Calculated properties

| Formula | Theory | Cell volume V [Å³] | Number of atoms in the cell |
|---|---|---|---|
| anti-NiAs-type niobium nitride | DFT (LDA) | 41.03 | 4 |